Calculated properties

crystal	space group	method	result
CaRu3B2	P6/mmm	DFT (PBEsol)	cell volume V (6 atoms) 77.40 Å³
tetragonal magnesium indium aluminum sulfide (MgInAlS$_4$)	I-4, #82	r2SCAN meta-GGA	cell volume V (Z = 2) 330.1 Å³
Al2GaBAs4	P-42m	DFT (PBEsol)	cell volume V (8 atoms) 162.5 Å³
pyrite-type silicon diphosphide	Pa-3, #205	DFT (PBEsol)	cell volume V (12 atoms) 184.3 Å³; volume per atom 15.36 Å³
tetragonal TiNb$_3$Ni$_4$ intermetallic	I4mm, #107	DFT (PBEsol)	cell volume V (Z = 2) 221.5 Å³; volume per atom 13.84 Å³
rhombohedral yttrium aluminum nitride (YAlN$_2$)	R3m, #160	PET-OMat-S (machine-learned potential)	cell volume V (hexagonal axes, Z = 3) 173.6 Å³; volume per atom 14.47 Å³
orthorhombic Rb$_2$H$_2$TeSe	Pmc2$_1$, #26	r²SCAN+rVV10	cell volume V (Z = 2) 323.6 Å³
cubic ZrAl$_7$ intermetallic	Fm-3m, #225	PET-MAD-S 1.6 (machine-learned potential)	cell volume V (Z = 4) 542.3 Å³
FeCd2	Cmcm	r2SCAN meta-GGA	cell volume V (Z = 4) 213.8 Å³
orthorhombic Al$_4$P$_3$As	Amm2, #38	DFT-LDA	cell volume V (16 atoms) 330.1 Å³; volume per atom 20.63 Å³
BP	P63/mmc	r²SCAN+rVV10	cell volume V 64.53 Å³; number of formula units Z 2
tetragonal La$_2$CoO$_4$	I4/mmm, #139	DFT (PBE)	cell volume V (Z = 2) 187.6 Å³; volume per atom 13.40 Å³
orthorhombic Ge$_2$Si$_5$C	Pmm2, #25	HSE06 hybrid DFT	cell volume V 143.6 Å³; number of formula units Z 1; volume per atom 17.95 Å³
monoclinic tungsten nickel boride (WNi$_2$B$_2$)	C2/m, #12	DFT (PBEsol)	cell volume V (Z = 4) 189.4 Å³
monoclinic Sn$_2$SbTeSe$_3$	C2, #5	DFT (PBEsol)	cell volume V 809.1 Å³; number of atoms in the cell 28
vacancy-ordered double perovskite rubidium hexachlorostannate	-	DFT (PBE)	cell volume V (36 atoms) 1140 Å³; volume per atom 31.66 Å³